Simulation summary

According to r²SCAN, Zn₄IrGd (F4̄3m) has a mean electron effective mass of 1.20 electron masses.

At the mBJ level, KHCl2 (I4/mcm) shows a mean electron effective mass of 1.51 electron masses.

At the r²SCAN+D3(BJ) level, C₂N₂Te₂ (P2₁2₁2₁) (at 4 gigapascals) shows a mean electron effective mass of 1.28 electron masses.

At the mBEEF level, C₈H₁₈N₂Se₄ (C2/m) (at the lattice parameters of C₈H₁₈N₂S₄) shows a mean electron effective mass of 1.52 electron masses.